| crystal | symmetry | system | method | result | observed |
|---|---|---|---|---|---|
| Y-Fe-Al compound Y$_{2}$Fe$_{3}$Al$_{14}$ | P6$_{3}$/mmc, hexagonal | - | r²SCAN | mean atoms-in-molecules (AIM) basin volume for Y 15.9 Å³; mean atoms-in-molecules (AIM) basin volume for Fe 29.5 Å³; mean atoms-in-molecules (AIM) basin volume for Al 12.6 Å³ | - |
| CsLiSO$_{4}$ | Pnma, orthorhombic | - | r2SCAN + spin-orbit coupling | valence-band spin-splitting energy 0.00 meV; linear-in-k valence-band spin-splitting parameter 0.00 eV Å; CB spin splitting 0.00 meV; linear spin-splitting coefficient of the conduction band 0.00 eV Å | - |
| lanthanum cobalt tin antimonide La$_{4}$CoSnSb | Cmcm, orthorhombic | - | r²SCAN | unscreened intraband plasma energy 2.32 eV; smallest principal Drude plasma energy ħω_p 1.60 eV; lowest plasmon excitation energy 11.04 eV; solar-weighted absorptance of an optically thick sample 53 %; daylight transmittance of a 10 nm film 30 %; width of the photon-energy range with hyperbolic dispersion 0.00 eV | - |
| Ti-Mo-Mn-Al compound Ti$_{3}$MoMn$_{6}$Al$_{2}$ | P3m1, trigonal | - | r²SCAN | K$_{0}$ 93 GPa | - |
| C13H10BF2N3 | Cc | - | r2SCAN+rVV10 | number of 2p electrons per carbon atom in filled states 2.8; occupied C 2p band center relative to the valence band maximum -4.85 eV; number of 1s electrons per hydrogen atom in filled states 0.7; occupied H 1s band center relative to the valence band maximum -6.68 eV; number of 2p electrons per boron atom in filled states 1.1; occupied B 2p band center relative to the valence band maximum -6.97 eV | - |
| Ba2GaGe | Amm2 | - | r²SCAN | stiffness coefficient c$_{44}$ 16.8 GPa; stiffness coefficient c$_{55}$ 12.3 GPa; stiffness coefficient c$_{66}$ 31.2 GPa | - |
| sodium thallium vanadium chloride Na$_{3}$Tl$_{3}$VCl$_{8}$ | R-3m, rhombohedral | - | r2SCAN+U+rVV10 | electron effective mass m$_{n}$* (density of states) 0.56 mₑ; 300 K effective density of conduction-band states N$_{C}$ 1e+19 per cm³; energy separation to the next conduction band of the same spin 0.53 eV; ΔE from CBM to opposite-spin CBM 0.01 eV; effective mass of a hole (m*$_{h}$) 6.8 mₑ; m$_{h}$* (DOS) 11 mₑ | - |
| MoBrCl$_{3}$ | P-1, triclinic | - | r2SCAN+U+rVV10 | electron effective mass m$_{n}$* (density of states) 7.4 mₑ; 300 K effective density of conduction-band states N$_{C}$ 5e+20 per cm³; energy separation to the next conduction band of the same spin 0.08 eV; effective mass of a hole (m*$_{h}$) 6.0 mₑ; m$_{h}$* (DOS) 6.2 mₑ; effective density of states for holes at T = 300 K 3.8e+20 per cm³ | - |
| La-Ir-Cu compound La$_{2}$Ir$_{5}$Cu$_{5}$ | Pmmm, orthorhombic | - | r²SCAN | enthalpy of formation -0.4 eV/atom | - |
| lithium cerium telluride LiCe$_{5}$Te$_{8}$ | C2, monoclinic | - | r2SCAN+rVV10 | hull distance 9 meV per atom; crystal binding energy relative to isolated atoms 4.77 eV/atom; volumetric mass density 6.58 g/cm³; energy of formation including the spin-orbit interaction -1.661 eV/atom | - |
| CuAl$_{3}$As$_{2}$Se$_{2}$ | P-4m2, tetragonal | - | an optimally tuned hybrid with spin-orbit coupling | calculated energy band gap 2.2 eV | - |
| CoSnF6·6H2O | P-1 | - | r2SCAN+U+rVV10 shifted to the HSE06 gap | refractive index n (λ → ∞) 1.42; ion-clamped dielectric constant 2.00; optical constant n at 589 nm 1.42; long-wavelength birefringence 0.024; Δn at 589 nm 0.024; Abbe's number 72 | - |
| magnesium selenide MgSe | I4/m, tetragonal | - | r2SCAN+rVV10 | hull distance 129 meV per atom; crystal binding energy relative to isolated atoms 3.60 eV/atom; volumetric mass density 2.81 g/cm³ | MgSe (phase not stated): cohesive energy = 662 kJ/mol (heats of formation); MgSe (rock salt, Fm-3m): density = 4.21 g/cm³ |
| SrMo$_{2}$O$_{4}$(AsO$_{4}$)$_{2}$ | P2$_{1}$/c, monoclinic | - | r2SCAN shifted to the HSE06 gap | principal refractive index at 589 nm (3° from a) 1.94; refractive index along the b axis at 589 nm 1.97; RI at 589 nm (close to the ab-plane normal) 2.07 | - |
| NbSn2Bi | C2/m | - | r2SCAN+rVV10 | volumetric mass density 8.68 g/cm³; E$_{compound}$ − E$_{competing}$ phases 68 meV per atom; crystal binding energy relative to isolated atoms 4.11 eV/atom; total DOS at the Fermi energy 0.49 per eV per atom | - |
| Au2GaGe2 | Cmc21 | on the lattice of Au2GaSn2 | r²SCAN | Debye temperature derived from elastic moduli 151.1 K | - |
| Fm-3m PbS(100) on I4/mmm Ca4P2O(001) | - | - | r2SCAN+rVV10 with HSE06 band edges | valence band step from Ca$_{4}$P$_{2}$O to PbS 0.768 eV; conduction band step from Ca$_{4}$P$_{2}$O to PbS -0.824 eV | - |
| ordered Sr$_{0.25}$Ca$_{0.75}$Mg$_{2}$ | R3m, rhombohedral | - | r²SCAN | density of states at the Fermi level 0.65 per eV per atom | - |
| monoclinic InSe | - | - | r2SCAN+D3(BJ) | volume 27 Å³ per atom | - |
| Sc-Rh-Cu compound Sc$_{2}$RhCu | Fm-3m, cubic | - | r²SCAN | reflectivity at 450 nm 31 %; reflectivity at 550 nm 43 %; reflectivity at 633 nm 43 %; reflectivity at 650 nm 45 % | - |
| FeOBr | Pmmn, orthorhombic | - | r2SCAN+U+rVV10 shifted to the HSE06 gap | refractive index n (λ → ∞) 2.25; ion-clamped dielectric constant 5.06; optical constant n at 589 nm 2.44; long-wavelength birefringence 0.219; Δn at 589 nm 0.296; threshold energy for direct absorption of 1 per micrometer 2.85 eV | - |
| Y2CoRu3 | R-3m | - | r²SCAN | resistivity × MFP, worst axis 27.9 ×10⁻¹⁶ Ω m²; transport spin polarisation 3 % | - |
| FeTi$_{4}$(PO$_{4}$)$_{6}$ | P-1, triclinic | - | r2SCAN+U | enthalpy of formation -2.8 eV/atom | - |
| Fm-3m Cs2TeBr6(111) on P-3m1 CaCd2As2(0001) | - | - | r2SCAN+rVV10 with HSE06 band edges | valence band step from CaCd$_{2}$As$_{2}$ to Cs$_{2}$TeBr$_{6}$ -2.39 eV; conduction band step from CaCd$_{2}$As$_{2}$ to Cs$_{2}$TeBr$_{6}$ -0.862 eV | - |
| Li₂ZnGeS₄ | No. 7 | point defect Sb_Ge, sublattice concentration 1/4 | r²SCAN | cell length a 6.303 angstrom; lattice parameter b 6.623 angstrom; c-axis length 10.03 angstrom; avg. dopant–NN distance (4 neighbors) 2.489 angstrom; volume change per atom 2.442 % | - |
| La-Pd-Ga compound La$_{2}$Pd$_{3}$Ga$_{2}$ | Cmcm, orthorhombic | - | r²SCAN | absorptive part of the interband relative permittivity at 3 eV 14; absorptive part of the interband relative permittivity at 5 eV 6.8 | - |
| Ba-Au-Zn-Sn compound Ba$_{2}$Au$_{4}$ZnSn$_{3}$ | P-4m2, tetragonal | - | r²SCAN | number of 5p electrons per barium atom in filled states 6.0; normalized first moment of the occupied Ba 5p projected density of states about E$_{F}$ -13.71 eV; number of 5d electrons per gold atom in filled states 9.7; normalized first moment of the occupied Au 5d projected density of states about E$_{F}$ -4.83 eV; number of 3d electrons per zinc atom in filled states 10; normalized first moment of the occupied Zn 3d projected density of states about E$_{F}$ -7.56 eV | - |
| Ru-Ir-Ga compound RuIr$_{2}$Ga$_{3}$ | Cmmm, orthorhombic | - | r²SCAN | number of 4p electrons per gallium atom in filled states 2.1; normalized first moment of the occupied Ga 4p projected density of states about E$_{F}$ -4.88 eV | - |
| Ca5CuZn4 | P4/mmm | - | r²SCAN | avg. Bader charge (Ca) 1.29 e; avg. Bader charge (Cu) -1.34 e; avg. Bader charge (Zn) -1.27 e | - |
| GeSbSe$_{2}$I | C2/m, monoclinic | - | r2SCAN+rVV10 | I quadrupolar coupling magnitude 430 MHz; highest NQR transition frequency for I 125 MHz | - |
| sodium strontium antimonide NaSrSb | P6$_{3}$/mmc, hexagonal | +0.5% uniaxial deformation along [1-100] | PET-MAD-S 1.6 (machine-learned potential) | volume 32 Å³ per atom | - |
| C$_{4}$H$_{7}$ClN$_{2}$Na$_{2}$O$_{4}$S | Imma, orthorhombic | - | r2SCAN+rVV10 | vibrational contribution to the free energy at 50 K 172 meV per atom; vibrational contribution to the free energy at 100 K 170 meV per atom; vibrational contribution to the free energy at 200 K 162 meV per atom; vibrational contribution to the free energy at 298 K 149 meV per atom; vibrational contribution to the free energy at 600 K 85 meV per atom; vibrational contribution to the free energy at 1000 K -43 meV per atom | - |